{"formula": "MoSeS", "sg": "P63/mmc", "case": "random alloy", "xc": "hybrid DFT (HSE06)", "K-point conduction-band edge measured from the valence-band top [eV]": 1.52}